DFT results

TlYO3 (P-3c1); DFT-r2SCAN; total magnetic moment 0.00 μB per formula unit
orthorhombic AmCu3O7RaSr (Pmm2, #25); r2SCAN+U; net magnetic moment 0.00 μB/formula unit
tetragonal Gd-Mg-Au compound GdMg4Au4 (I4/mmm, #139); DFT-r2SCAN; total magnetic moment 0.00 μB/formula unit
rhombohedral BeMnS2 (beryllium manganese sulfide) (R3m, #160); DFT-r2SCAN; net moment per formula unit 0.00 μB
tetragonal Pd-Fe-Ni compound Pd4FeNi4 (I4/mmm, #139); HSE12s (remark: another spin order may be lower); magnetic moment 7.96 μB per formula unit
monoclinic CaDy3Mn4B16 (calcium dysprosium manganese boride) (Pm, #6); DFT-r2SCAN (remark: 4f moments left out); magnetic moment 0.29 μB per formula unit
trigonal AlGe2Te5Zn (P3m1, #156); r2SCAN+rVV10; total spin moment per formula unit 0.00 μB
orthorhombic Sc-Mn-Co compound ScMnCo (Imma, #74); optB88-vdW (remark: not the ground state); total magnetic moment 1.12 μB/formula unit
orthorhombic Sc-Co-Sn compound ScCoSn (Cmcm, #63); DFT-r2SCAN; total magnetization per formula unit 0.00 Bohr magnetons
tetragonal CuMg2AlSe4 (copper magnesium aluminum selenide) (I-42m, #121); DFT-r2SCAN; magnetic moment 0.00 μB/formula unit
hexagonal MoVSe4 (molybdenum vanadium selenide) (P-6m2, #187); HISS; total magnetization per formula unit 1.00 Bohr magnetons
Sr2ScRuO6 (P21/c); r2SCAN+rVV10; net magnetic moment 0.00 μB per formula unit